r²SCAN run on Zn₃Pt₄Sr₂Sb (P4̄m2) finished: per-atom electron population of the occupied Pt(5d) states = 9.3, band center ε_5d − EF of occupied Pt states = -3.16 eV, per-atom electron population of the occupied Zn(3d) states = 10, band center ε_3d − EF of occupied Zn states = -7.18 eV, per-atom electron population of the occupied Sb(5s) states = 1.7, band center ε_5s − EF of occupied Sb states = -10.04 eV
HSE06 run on Cu₂NaSbCl₆ (R3̄) finished: computed minimum direct band gap = 3.51 eV, computed Eg^SOC = 3.11 eV, computed lowest direct energy gap with spin–orbit effects = 3.32 eV
vdW-DF3-opt2 run on Ba2Zn (I4/mmm) finished: formation energy = -0.18 eV/atom
MN12-SX run on Al₂BAs₃ (P3m1), at 3 GPa finished: computed Eg^dir = 1.340 eV
r²SCAN+rVV10 run on ZnPd₃Ba₂Sb₄ (P4̄m2) finished: position of the reflectivity dip = 570 nm, reflectance at the dip = 34 %
r²SCAN run on Y₅Ca₃S₈ (R3̄m) finished: bulk resistivity times mean free path along the axis where the product is largest = 21.2 ×10⁻¹⁶ Ω m²
PBEsol run on AlYScN₃ (P3̄m1) finished: lowest zone-center optical phonon frequency (negative if imaginary) = 83.23 cm-1, mean phonon thermal conductivity κph at a temperature of 300 K = 7.319 W/(m·K), phonon thermal conductivity perpendicular to the c-axis at 300 K = 7.702 W/(m·K), κph ∥ c at 300 K = 6.553 W/(m·K), average κL at 300 K (isotopically pure) = 7.320 W/(m·K)
r²SCAN+rVV10 run on Ti2PtSe6 (C2/m), at 6 GPa finished: volume per atom = 20.0 Å³/atom
r²SCAN with spin–orbit coupling run on BaCO3 (C2/m) finished: Eg (r2SCAN+SOC) = 4.79 eV
r²SCAN+D3(BJ)-ATM run on InAl₃Zn₂O₈ (R3̄m) finished: static dielectric constant ε0 = 9.6
r²SCAN run on TaScMg₂O₆ (R3) finished: NN Ta–O separation = 1.93 Å, NN Mg–O separation = 2.02 Å, NN Sc–O separation = 2.03 Å
r²SCAN with HSE06 band edges run on Ti3W(PO4)6 (R3), Cl on O's site, site 9b at 0.18 0.72 0.83 (remark: further charges may be stable) finished: zero-phonon line for hole capture in charge state 0 = 2.90 eV, reorganization energy for hole capture by the q = 0 defect = 0.81 eV, avg. phonon energy (h⁺ capture at q = 0) = 114 meV, Huang–Rhys factor (lower bound) for hole capture in the 0 charge state = 7.1, classical activation energy for non-radiative capture of a hole by the defect with charge 0 = 1.33 eV, free-to-bound emission peak (radiative hole capture, initial q = 0) = 2.08 eV
PET-OMat-S (machine-learned potential) run on Y2SeS2 (C2/m) finished: aggregate shear-wave velocity VS = 2.907 km/s, ΘD (elastic) = 318.9 K
r²SCAN run on K2MgSn (P63/mmc) finished: volume per atom = 36.5 Å³/atom
r²SCAN run on wurtzite InAs, +0.8% uniaxial strain along [0001] finished: unit cell dimension a = 4.303 Å, unit-cell parameter c = 7.140 Å, crystal density = 5.503 g/cm3, mean nearest-neighbor separation = 2.645 Å, shortest bond length from As to its first coordination sphere = 2.645 Å, distance from arsenic to the furthest atom in its first coordination sphere = 2.663 Å; vs experiment: unstrained InAs (F-43m): density 5.66 g/cm³ (300 K); unstrained InAs (wurtzite, P63mc): a = 4.274 Å
r²SCAN run on Al₃Ni₁₂Fe (P4/mmm) finished: bulk resistivity times mean free path along the axis where the product is largest = 20.8 ×10⁻¹⁶ Ω m², degree of transport spin polarisation = 38 %
r²SCAN with spin–orbit coupling run on Al₂SrBa₂As₄ (C2/m) (remark: The undoped crystal's own electrons and holes change the coefficient by 10 μV/K or more up to 10¹⁸ per cm³ at 600 K and up to 10¹⁹ at 900 K, and the second set's often at heavier doping and lower temperature too. Those values, of which some even have their sign reversed, hang on the gap, and on giving electrons and holes the same relaxation time. r2SCAN usually makes a gap too narrow. HSE06 gives these bands a gap of 0.76 eV) finished: electrical conductivity per relaxation time σ/τ of the undoped material at 300 K = 8.1e-05 ×10¹⁸ per Ω m s, electrical conductivity per relaxation time σ/τ of the undoped material at 600 K = 0.038 ×10¹⁸ per Ω m s, electrical conductivity per relaxation time σ/τ of the undoped material at 900 K = 0.39 ×10¹⁸ per Ω m s
r²SCAN+D4 run on Al₂B₃N₅ (I4̄m2), at 8 GPa finished: static dielectric constant ε0 = 8.9
HSE06 with spin–orbit coupling run on SrAgScTe3 (P21/m) finished: Seebeck coefficient along the maximum-conductivity direction at zero doping and T = 900 K = -49 uV/K, intrinsic thermopower along the second most conductive direction at 600 K = -206 uV/K, intrinsic thermopower along the second most conductive direction at 900 K = -158 uV/K, Seebeck coefficient S of the undoped material at 600 K along the principal axis of lowest conductivity = 344 uV/K, Seebeck coefficient S of the undoped material at 900 K along the principal axis of lowest conductivity = 301 uV/K
r²SCAN+rVV10 run on GaSr₂N (Pnma) finished: absolute value of the nuclear quadrupole coupling constant of nitrogen = 1.08 MHz, highest-frequency N NQR line = 0.892 MHz
r²SCAN run on In₄Sc₃Lu (I4/mmm) (remark: without LO-TO splitting) finished: highest optical phonon frequency at Γ = 235 cm-1
r²SCAN+rVV10 run on AgMnInTe3 (Cm) finished: bandgap pressure coefficient αP = 68.9 meV/GPa, computed bandgap volume deformation potential αV = -2.98 eV, computed logarithmic volume derivative of the minimum direct bandgap = -3.00 eV, logarithmic volume derivative of the magnetic moment = 0.17, K = 43.3 GPa
r²SCAN run on SnNbScC (P6̄m2) finished: N(EF) with SOC = 0.46 per eV per atom
r²SCAN+rVV10 run on CuBaTeF (P4/nmm) finished: volume per atom = 22.5 Å³/atom
r²SCAN+D3(BJ)-ATM run on WNa₃O₃F₃ (R3), +2.4% uniaxial strain along [0001] finished: static dielectric constant ε0 = 5.8
HSE06 with spin–orbit coupling run on CuGa3As2Se2 (P-4m2), electrons finished: thermoelectric power at 600 K and a carrier density of 1e+18 cm⁻³ = -278 uV/K, thermoelectric power at 600 K and a carrier density of 1e+19 cm⁻³ = -121 uV/K, thermoelectric power at 600 K and a carrier density of 1e+20 cm⁻³ = -84 uV/K
r²SCAN+rVV10 shifted to the HSE06 gap run on Nd₂PrTl₃Se₆ (C2/m) finished: refractive index extrapolated to infinite wavelength = 2.74, electronic part of the relative permittivity (εel) = 7.48, real part of the complex refractive index at 589 nm = 3.01, birefringence in the long-wavelength limit = 0.033, birefringence Δn at 589 nm = 0.043, lowest photon energy with direct absorption coefficient α_dir ≥ 1 μm⁻¹ = 2.60 eV
r²SCAN+rVV10 run on VAs2 (C2/m) finished: volume per atom = 15.8 Å³/atom
r²SCAN run on IrNiCrW (Pmmm) finished: Drude plasma frequency = 5.15 eV, Fermi velocity vF (rms) = 5.47 ×10⁵ m/s, product of electrical resistivity ρ and carrier mean free path λ = 10.7 ×10⁻¹⁶ Ω m², minimum unscreened plasma frequency = 4.80 eV, maximum Drude plasma frequency = 5.45 eV, product of bulk resistivity and mean free path (ρ0λ) along the optimal axis = 9.81 ×10⁻¹⁶ Ω m²
r²SCAN+rVV10 run on La₄Sb₂Te (I4̄2d) finished: ħω_p (intraband, unscreened) = 1.86 eV, lowest plasmon energy = 13.81 eV, solar-weighted absorptance of an optically thick sample = 53 %, daylight transmittance of a 10 nm film = 58 %, width of the hyperbolic frequency range = 0.00 eV, avg. Im ε_inter for λ from 800 to 2500 nm = 31
r²SCAN run on Ga₂RhLa₈ (C2/m) finished: bulk modulus K = 37 GPa
r²SCAN run on TiRuRhGa (F-43m), (100) surface, ending in half a plane of RuRh over TiGa finished: mean of the two principal surface stresses (tension positive) = 2.5 N/m